* cubic AlMn$_2$Ti [Fm$\bar{3}$m], (110) surface plane, 10.4-Å-thick slab: PBEsol+DMFT largest screened d-shell local moment in the paramagnetic phase 2.848 μB, maximum short-time (τ = 0) d-shell moment 3.185 μB
* monoclinic Cr$_5$RbS$_8$ [C2/m], biaxially strained by +1.5% in the (001) plane, cell otherwise fixed: PBEsol+DMFT largest screened d-shell local moment in the paramagnetic phase 3.092 μB, maximum short-time (τ = 0) d-shell moment 3.309 μB
* rhombohedral Te$_6$Ti$_3$V [R$\bar{3}$], $\mathrm{v_{Ti}}$[0] (6-fold site), 30-atom supercell: PBEsol+DMFT largest screened d-shell local moment in the paramagnetic phase 2.735 μB, maximum short-time (τ = 0) d-shell moment 3.006 μB
* TiTaC2 [R-3m], Mn substituting for Ta (site 1 of 2), 25% Mn: PBEsol+DMFT largest screened d-shell local moment in the paramagnetic phase 1.734 μB, maximum short-time (τ = 0) d-shell moment 2.409 μB
* alpha-vanadium(V) oxide, (100) surface plane, 3.5-Å-thick slab: PBEsol+DMFT largest screened d-shell local moment in the paramagnetic phase 0.000 μB, maximum short-time (τ = 0) d-shell moment 1.477 μB
* tetragonal MnSnSr [P4/nmm]: PBEsol+DMFT (remark: not the ground state) largest screened d-shell local moment in the paramagnetic phase 3.599 μB, maximum short-time (τ = 0) d-shell moment 3.714 μB
* tetragonal CuPt$_6$W [P4/mmm], $\mathrm{Pd_{Pt}}$ (next to 4 Cu and 8 Pt), substitution level 1/24: PBEsol+DMFT largest screened d-shell local moment in the paramagnetic phase 0.045 μB, maximum short-time (τ = 0) d-shell moment 0.740 μB
* orthorhombic Mo$_3$Ni$_2$Ta [Fmm2]: PBEsol+DMFT largest screened d-shell local moment in the paramagnetic phase 0.138 μB, maximum short-time (τ = 0) d-shell moment 1.793 μB, ratio of the quasiparticle effective mass to the band mass 1.182